At the DFT (PBEsol) level, a Hg-for-Au substitution in CuAuCa$_{2}$P$_{2}$ (P$\bar{6}$m2) (1 in 4) shows a DOS within ~0.4 eV of E$_{F}$ of 0.326 states/eV per atom.